Calculated properties

With HSE06 hybrid DFT, we obtain for NiRhAl₂ [#225] a unit-cell volume (Z = 4) of 201.0 Å³ and a volume per atom of 12.56 Å³.

Calculations on RuO₄ (ruthenium tetroxide) [#15] with r²SCAN+D3(BJ) yield a unit-cell volume (Z = 4) of 291.0 Å³ and a volume per atom of 14.55 Å³.

Calculations on Ag₃VS₄ [#215] with r²SCAN+rVV10 yield a unit-cell volume (Z = 1) of 207.7 Å³.

With r2SCAN meta-GGA, we obtain for ScRh₂Al₃ [#191] a unit-cell volume of 292.9 Å³ and a number of formula units Z of 3.

With WC, we obtain for rock-salt ScSe [Fm-3m] a unit-cell volume of 157.5 Å³ and a number of atoms in the cell of 8.

With DFT-LDA, we obtain for SrTl [Pm-3m] a unit-cell volume of 61.66 Å³ and a number of atoms in the cell of 2.

Calculations on InGaAsSb [#59] with DFT (PBEsol) yield a unit-cell volume of 179.5 Å³, a number of formula units Z of 2 and a volume per atom of 22.43 Å³.

With DFT (PBE), we obtain for HfTiO₄ (hafnium titanate) [#119] a unit-cell volume (12 atoms) of 154.0 Å³.

Calculations on Ba₂NiRuTe₆ [#2] with r2SCAN meta-GGA yield a unit-cell volume (Z = 2) of 643.4 Å³.

With rev-vdW-DF2, we obtain for ReTe₂Cl₁₂ [#2] a unit-cell volume (Z = 1) of 401.2 Å³.

Calculations on VNbO4 [P-421m] with DFT (PBEsol) yield a unit-cell volume of 129.0 Å³ and a number of formula units Z of 2.

Calculations on Y2Mg7S10 [C2/m] with HSE06 hybrid DFT yield a unit-cell volume of 745.9 Å³, a number of atoms in the cell of 38 and a volume per atom of 19.63 Å³.

Calculations on SrTl₂ [#194] with optB86b-vdW yield a unit-cell volume (Z = 2) of 187.6 Å³.

Calculations on Hf₂NbIr₉ [#164] with HSE06 hybrid DFT yield a unit-cell volume of 179.8 Å³ and a number of formula units Z of 1.

With PET-MAD-S 1.6 (machine-learned potential), we obtain for W₃AlC₂ [#194] a unit-cell volume (Z = 2) of 148.3 Å³ and a volume per atom of 12.36 Å³.

Calculations on MgCd2ZnTe2Se2 [P1] with DFT (PBE) yield a unit-cell volume of 247.1 Å³ and a number of formula units Z of 1.

With PET-OMAD-S+D3(BJ) (machine-learned potential), we obtain for Hg₂SeTe [#156] a unit-cell volume of 122.3 Å³, a number of formula units Z of 1 and a volume per atom of 30.57 Å³.

With r2SCAN meta-GGA, we obtain for Lu2UO6 [P2/c] a unit-cell volume of 434.5 Å³ and a number of formula units Z of 4.

Calculations on TaV₂Ni₆Hg₃ [#65] with HSE06 hybrid DFT yield a unit-cell volume of 335.8 Å³ and a number of formula units Z of 2.

Calculations on Ba₁₅MnHf₁₆O₄₈ [#107] with DFT (PBEsol) yield a unit-cell volume of 2298 Å³, a number of atoms in the cell of 160 and a volume per atom of 14.36 Å³.

With DFT (PBEsol), we obtain for ScTaRu2 [Fm-3m] a unit-cell volume of 248.5 Å³ and a number of formula units Z of 4.

Calculations on TiMnPtIn [F-43m] with r2SCAN meta-GGA (remark: doubtful) yield a unit-cell volume of 264.4 Å³ and a number of atoms in the cell of 16.

With HSE06 hybrid DFT, we obtain for Cd₃S₂Te [#44] a unit-cell volume (Z = 2) of 341.2 Å³ and a volume per atom of 28.43 Å³.

With r2SCAN meta-GGA, we obtain for Mo₂PtRh [#123] a unit-cell volume (4 atoms) of 59.22 Å³.

With LAK, we obtain for W₅Mo₂N₇ [#187] a unit-cell volume of 145.8 Å³ and a number of atoms in the cell of 14.

Calculations on La4AuGa [P21/m] with r2SCAN meta-GGA yield a unit-cell volume of 364.7 Å³, a number of atoms in the cell of 12 and a volume per atom of 30.39 Å³.

With r2SCAN meta-GGA, we obtain for Ti₃Ru [#71] a unit-cell volume (8 atoms) of 125.4 Å³.

With MACE-MPA-0+D3(BJ) (machine-learned potential), we obtain for InAl₃P₃As [#38] a unit-cell volume of 352.7 Å³ and a number of formula units Z of 2.

With SevenNet-l3i5 (machine-learned potential), we obtain for TlCdAsBr₆ [#149] a unit-cell volume of 325.6 Å³ and a number of atoms in the cell of 9.

With r²SCAN+rVV10, we obtain for Sc₂TeS₂ [#71] a unit-cell volume (Z = 2) of 248.8 Å³.

Calculations on ScSeCl [#59] with r²SCAN+D3(BJ) yield a unit-cell volume (6 atoms) of 147.7 Å³.

With SevenNet-0 (machine-learned potential), we obtain for Ba₂ZrPbO₆ [#123] a unit-cell volume (Z = 1) of 159.3 Å³.